At the HSE06 level, CaNiAs2O7 (space group P21/c) shows a maximum absolute local magnetic moment on Ni (atomic-sphere integration) of 1.71 μ_B. In the lab, CuMn2O4 (Fd-3m) shows a bulk modulus of 198 GPa. At the r²SCAN+U level, CuMn2O4 (space group Imma) shows a bulk modulus B of 164 GPa. At the r²SCAN+rVV10 level, chalcopyrite CuAlTe2(110) grown on cubic CdS(110) shows an interfacial separation energy per unit area of 1.14 J/m², a closest approach of atoms across the junction of 2.25 Å and a dipole-induced energy shift at the interface of 0.06 eV. At the WC level, Na2AgSn (space group F-43m) shows a theoretical E_gap of 0.0 eV. According to r²SCAN+rVV10 shifted to the HSE06 gap, RbSrBrCl2 (space group P4/mbm) has a direct absorption onset at α = 1 μm⁻¹ of 6.16 eV, a theoretical E_onset − Eg of 0.16 eV, a direct absorption onset at α = 10 μm⁻¹ of 7.04 eV, an absorption coefficient at 589 nm from direct transitions of 0.00 per μm and a photovoltaic efficiency limit of a 0.5 μm film from direct optical transitions of 0.0 %. At the r²SCAN+rVV10 level, a-SiO2–CaO–ZrO2 (62 mol% SiO2, 29 mol% CaO, 9 mol% ZrO2) (remark: a learned potential made the glass) shows a harmonic specific heat at 100 K of 0.267 J/(g K), a harmonic specific heat at 150 K of 0.410 J/(g K), a harmonic specific heat at 200 K of 0.522 J/(g K), a harmonic specific heat at 250 K of 0.612 J/(g K), a harmonic specific heat at room temperature of 0.685 J/(g K) and a harmonic specific heat at 400 K of 0.791 J/(g K). According to AM05, HgCdSe2 (space group Pmc21) has a frequency of the lowest Γ-point optical mode (negative values denote imaginary frequencies) of 20.08 cm-1. According to r²SCAN+rVV10, LaCuSe2 (space group P2/m) (at 300 K) has a frequency ω at which the normalized cumulative κL of 100 nm grains reaches 50% of 38 cm-1 and a frequency ω at which the normalized cumulative κL of 100 nm grains reaches 90% of 84 cm-1. At the r²SCAN+rVV10 with HSE06 band edges level, monoclinic V2O5(001) deposited on rhombohedral GeSb2Te4(0001) shows a hole barrier from V2O5 into GeSb2Te4 of -2.68 eV. At the perturbation theory (r²SCAN) level, Cu2CdCl4 (space group I-42m) (temperature: 900, bands: hse06, carriers: electrons, doping: 19) shows an ε∞ used in AMSET of 3.8. According to r²SCAN+rVV10 shifted to the HSE06 gap, C30H22F10N2O4 (space group P-1) has a refractive index in the long-wavelength limit of 1.74, a high-frequency dielectric constant of 3.01, a real refractive index (589 nm) of 1.79, an optical birefringence (λ → ∞) of 0.436, a 589 nm birefringence of 0.524 and an Abbe number Vd of 15. At the r²SCAN shifted to the HSE06 gap level, Li2AgHgF8 (space group P-1) shows a theoretical E_onset − Eg of 0.06 eV, a direct absorption onset at α = 10 μm⁻¹ of 2.25 eV, an absorption coefficient at 589 nm from direct transitions of 0.00 per μm and a photovoltaic efficiency limit of a 0.5 μm film from direct optical transitions of 15.9 %. According to r²SCAN, Ag5Cl2F3 (space group C2/m) has an energy offset between the first and second valence bands of 0.01 eV. According to r²SCAN, MgRh3C (space group Pm-3m) has an ε2^inter(3 eV) of 14 and an ε2^inter(5 eV) of 5.7. At the r²SCAN with HSE06 band edges level, the P_i defect in GaAlP2 (space group I-42d) (remark: further charges may be stable) shows a 0–0 transition energy for hole capture starting from charge state -1 of 1.36 eV, a lattice reorganization energy λ (h⁺ capture, initial q = -1) of 0.24 eV, a mean phonon energy of the q → q + 1 hole-capture transition with q = -1 of 38 meV, a lower bound on the Huang–Rhys factor S for hole capture in charge state -1 of 6.2, a classical hole capture barrier from the configuration coordinate diagram (initial charge -1) of 1.32 eV and a PL band maximum ħω_max for radiative capture of a VBM hole in charge state -1 of 1.12 eV. According to r²SCAN, the P_i defect in Fe5SiB2 (space group I4/mcm) (remark: with one B atom pushed out of its site, with the framework broken) has an interstitial phosphorus binding energy of -2.40 eV. According to r²SCAN+U, aeschynite-type YCrWO6 has a convex hull distance ΔE_hull of 0.0 meV/atom and a crystallographic density Dx of 6.78 g/cm^3. According to r²SCAN, Nd3WO6(BO3) (space group P63) has a root mean square atomic displacement (O, ∥ c, 298 K) of 0.087 Å and an rms displacement of O perpendicular to c at 298 K of 0.088 Å. According to r²SCAN, Y2HfTaN4 (space group P2/m) has an average Bader charge of Y of 1.77 e, an average Bader charge of Hf of 2.17 e, an average Bader charge of Ta of 2.10 e and an average Bader charge of N of -1.95 e. At the r²SCAN level, Na2Li3CuO4 (space group C2/m) shows a Cu–O nearest-neighbor distance of 1.85 Å, a Li–O nearest-neighbor distance of 1.95 Å and a Na–O nearest-neighbor distance of 2.28 Å. According to r²SCAN, La2Ga3Al5 (space group P-4m2) has a bulk modulus B of 74 GPa. According to r²SCAN+rVV10, BaSi2As2 (space group P42mc) has a vibrational free energy at 50 K of 37 meV/atom, a vibrational free energy at 100 K of 33 meV/atom, a vibrational free energy at 200 K of 15 meV/atom, a vibrational free energy at 298 K of -14 meV/atom, a vibrational free energy at 600 K of -143 meV/atom and a vibrational free energy at 1000 K of -373 meV/atom. At the r²SCAN level, IrPd12Pt3 (space group P4/mmm) shows an occupation n_5d per Ir atom of 7.8, an occupied Ir 5d band center relative to the Fermi level of -2.82 eV, an occupation n_4d per Pd atom of 9.2, an occupied Pd 4d band center relative to the Fermi level of -2.77 eV, an occupation n_5d per Pt atom of 9.0 and an occupied Pt 5d band center relative to the Fermi level of -2.95 eV. According to r²SCAN with HSE06 band edges, the Sb_Te defect in alpha-TeO2 (space group P41212) (in the growth that favours it most) has a formation energy at the VBM for charge state 0 of 1.40 eV and a formation energy at the VBM for charge state -1 of 2.62 eV.